Formula & Space group & Functional & Remark & Result \\
\hline
Li2(NH3)2AsH & P1 & vdW-DF3-opt2 & - & net moment m per formula unit 0.00 μB \\
CeThSi4 & I-4m2, No. 119 & r²SCAN & the magnetic order is undecided & magnetic moment 0.00 μB/formula unit \\
Ir3Co4Ru & Cm, No. 8 & GGA-PBEsol & another spin order may be lower & magnetic moment per formula unit 3.24 μB \\
Ba2LaWO6 & P4/mnc, No. 128 & r²SCAN & the magnetic order is undecided & magnetic moment 0.00 μB/formula unit \\
LiSnBr3 & Cm & r²SCAN+rVV10 & - & net magnetic moment 0.00 μB/formula unit \\
FeAlGaF9 & P3m1, No. 156 & LDA+U & another spin order may be lower & net moment 5.00 μB/formula unit \\
Pd12Pt3Cu & P4/mmm, No. 123 & r²SCAN & - & net magnetic moment 5.53 μB/formula unit \\
PbZrO3 & Pbam & r²SCAN & - & total magnetic moment 0.00 μB/formula unit \\
U2As & P21/m, No. 11 & r²SCAN & - & total spin moment 2.65 μB per formula unit \\
Bi24Nb2O41 & P222 & r²SCAN & - & total magnetic moment 0.00 μB per formula unit \\
Zn3AlPS3 & R3m & GGA-PBE & - & magnetic moment 0.00 μB per formula unit \\
BaSrFeBiO6 & F-43m, No. 216 & optB86b-vdW & not the ground state & total magnetic moment 2.95 μB per formula unit \\
Li2CuGa & P4/nmm, No. 129 & r²SCAN & - & net magnetic moment 0.00 μB per formula unit \\
rock salt yttrium nitride & - & r²SCAN+rVV10 & - & magnetic moment per formula unit 0.00 μB \\
HgPt2Se3 & P-3m1 & r²SCAN+rVV10 & - & total magnetic moment per formula unit 0.00 μB \\
octasulfur monoxide & P-1, No. 2 & r²SCAN+D4 & - & total magnetic moment 0.00 μB per formula unit \\
Fe6Co4NiPt & C2/m & PW91 & another spin order may be lower & magnetic moment 25.51 μB/formula unit \\
HgPd4F12 & I4/mmm, No. 139 & r²SCAN & - & magnetic moment 0.00 μB per formula unit \\
Ge2VO6 & C2/c & r²SCAN+U & - & total spin moment 1.00 μB/formula unit \\
NaNpVCl6 & P-31c & r²SCAN+U+rVV10 & - & net moment per formula unit 0.00 μB \\
Sr2Al2O5 & Ima2, No. 46 & r²SCAN & - & total spin moment per formula unit 0.00 μB \\
Li4ThGeN4 & P21/m, No. 11 & r²SCAN & - & magnetic moment 0.00 μB/formula unit \\
TiMoHf2 & Fm-3m, No. 225 & WC & another spin order may be lower & magnetic moment per formula unit 1.62 μB \\
Ta4WSiB2 & I4/mcm, No. 140 & GGA-PBE & - & net moment per formula unit 0.00 μB \\
Nd2Rh2Al & Immm & r²SCAN & 4f moments left out & net magnetic moment 0.00 μB/formula unit \\
β-iron selenide & P4/nmm, No. 129 & r²SCAN+rVV10 & in its own antiferromagnetic order & total spin moment per formula unit 0.00 μB \\
Si2As11 & P2/m, No. 10 & r²SCAN+rVV10 & - & net magnetic moment 0.00 μB per formula unit \\
ZrNiRu2B2 & Cmmm & r²SCAN & - & total magnetic moment 0.00 μB per formula unit \\
LaFeGa3 & I4mm & GGA-PBEsol & another spin order may be lower & magnetic moment 2.01 μB per formula unit \\
Pd2ThS4 & I41/a & r²SCAN & - & magnetic moment 0.00 μB/formula unit \\
Cu2CdSiS4 & Pmn21 & r²SCANh & - & net magnetic moment 0.00 μB per formula unit \\
PdPtIn2 & P4/mmm, No. 123 & r²SCAN & - & total magnetic moment 0.00 μB per formula unit \\